r²SCAN+U predicts that V8Ni2O15 (C2/c) has a magnetic moment of 0.4 μB/atom.